First-principles data

Compound & Space group & System & Method & Result \\
\hline
AlGa$_2$N$_2$P & Imm2, orthorhombic & neutral P$_{\mathrm{N}}$, 30-atom cell, chemical potentials of the pure elements & PET-OMat-S (machine-learned potential) & energy of formation 1.13 eV \\
SSe$_7$V$_2$Zr$_2$ & P3m1, trigonal & - & r2SCAN+D3(BJ) & enthalpy of formation -1.07 eV atom⁻¹ \\